Calculated properties

Crystal & Symmetry & Functional & Remark & Net moment [μB per formula unit] \\
\hline
Sr₂IrVO₆ & C2/m, No. 12 & r2SCAN meta-GGA & - & 0.00 \\
Ca₃EuTi₈F₄₀ & Cm, No. 8 & PBE0 & the magnetic order is undecided & 7.00 \\
CsGa(SeO₄)₂ & R-3, No. 148 & r²SCAN+rVV10 & - & 0.00 \\
PrLuSe₃ & Cmcm, No. 63 & r2SCAN meta-GGA & 4f moments left out & 0.00 \\
CsMoCl₄ & P4/mbm, No. 127 & r²SCAN+rVV10 & - & 0.00 \\
wurtzite-derived Mg₂SbN₃ & Cmc2₁, No. 36 & r²SCAN+rVV10 & - & 0.00 \\
PbS₂ & I4/mcm, No. 140 & r²SCAN+rVV10 & - & 0.00 \\
ZnIn2GeN4 & Pmn21 & r2SCAN meta-GGA & - & 0.00 \\
PrFe2SiGe & Cmcm & PBEsol+SOC & another spin order may be lower & 1.62 \\
molysite (FeCl₃) & - & LDA+U & - & 0.00 \\
PbGe₂Br₃Cl₃ & P3, No. 143 & optB86b-vdW & - & 0.00 \\
LiCeCuP₂ & P3m1, No. 156 & r2SCAN meta-GGA & - & 0.00 \\
Y₃InSe₅ & P2₁/m, No. 11 & r²SCAN+rVV10 & - & 0.00 \\
Ba₂Al₈S₁₃ & Pm, No. 6 & r2SCAN meta-GGA & - & 0.00 \\
TlAgSe₂ & P-31m, No. 162 & r²SCANh & - & 0.31 \\
Hf₂Nb₂CrC₅ & R3m, No. 160 & DFT (PBE) & another spin order may be lower & 1.73 \\